DFT results

wurtzite indium monobismuthide / HSE06+D3 / volume of the conventional unit cell (4 atoms): 145.4 Å³
PbCd₂Ti₁₀B₁₆ [P3m1] / PBEsol / volume of the conventional unit cell (Z = 1): 301.3 Å³ / volume per atom: 10.39 Å³
pilsenite (Bi₄Te₃) / PBEsol / volume of the conventional unit cell (hexagonal axes): 708.3 Å³ / number of atoms in the cell: 21
GaSc₄N₅ [R3̄m] / r2SCAN / volume of the conventional unit cell (hexagonal axes): 329.1 Å³ / number of formula units Z: 3 / volume per atom: 10.97 Å³
Sn₃TiS₈ [R3̄m] / PET-OMat-S (machine-learned potential) / volume of the conventional unit cell (hexagonal axes, 36 atoms): 842.8 Å³ / volume per atom: 23.41 Å³
Mn₃Pd₃PtFe [Pmm2] / SevenNet-0 (machine-learned potential) (remark: not the ground state) / volume of the conventional unit cell: 110.9 Å³ / number of atoms in the cell: 8
Hg₂SnMgS₄ [I4̄2m] / r2SCAN / volume of the conventional unit cell (16 atoms): 429.1 Å³
ZnHgCa₂S₄ [I4̄2m] / r2SCAN+rVV10 / volume of the conventional unit cell: 419.0 Å³ / number of formula units Z: 2
nickel monosilicide [Pmmn] / PET-OMat-S (machine-learned potential) / volume of the conventional unit cell: 46.26 Å³ / number of atoms in the cell: 4 / volume per atom: 11.57 Å³
Fe₂YSiP [I4mm] / SevenNet-l3i5 (machine-learned potential) / volume of the conventional unit cell: 144.2 Å³ / number of atoms in the cell: 10 / volume per atom: 14.42 Å³
K2SnF6 [Fm-3m] / PET-OMat-S (machine-learned potential) / volume of the conventional unit cell: 655.4 Å³ / number of formula units Z: 4 / volume per atom: 18.21 Å³
InSrBa₂O [P4/mmm] / r2SCAN+rVV10 / volume of the conventional unit cell: 155.7 Å³ / number of formula units Z: 1
yttrium disulfide [C2/m] / MACE-MPA-0 (machine-learned potential) / volume of the conventional unit cell (12 atoms): 280.2 Å³ / volume per atom: 23.35 Å³
Sn₃Sr₂BaO₉ [P4/mmm] / MACE-MPA-0 (machine-learned potential) / volume of the conventional unit cell (15 atoms): 212.0 Å³
Ni₁₇Y₂ [P6₃/mmc] / r2SCAN / volume of the conventional unit cell (Z = 2): 465.5 Å³
Sb₂S₂Te [R3m] / vdW-DF2 / volume of the conventional unit cell (hexagonal axes, Z = 3): 457.3 Å³
HfReSi [P-62m] / r2SCAN / volume of the conventional unit cell (Z = 3): 140.7 Å³
NiRh6Ir [C2/m] / r2SCAN / volume of the conventional unit cell (Z = 2): 215.4 Å³ / volume per atom: 13.46 Å³
CaAl2S4 [R-3m] / MACE-MPA-0+D3(BJ) (machine-learned potential) / volume of the conventional unit cell (hexagonal axes, Z = 3): 459.8 Å³ / volume per atom: 21.90 Å³
C₁₉H₁₄F₆N₂ [P1̄] / r2SCAN+D3(BJ) (remark: doubtful: the cell isn't fully relaxed) / volume of the conventional unit cell: 821.7 Å³ / number of atoms in the cell: 82
zinc metaborate [Pna2₁] / r2SCAN / volume of the conventional unit cell (Z = 4): 234.4 Å³ / volume per atom: 8.370 Å³
zircon-type bismuth vanadium tetraoxide / LDA / volume of the conventional unit cell (24 atoms): 329.2 Å³ / volume per atom: 13.72 Å³
cubic antiperovskite K₃OI / PBEsol / volume of the conventional unit cell: 146.2 Å³ / number of atoms in the cell: 5
ZnHgSe₂ [P3m1] / Stillinger-Weber (force field) / volume of the conventional unit cell: 101.1 Å³ / number of formula units Z: 1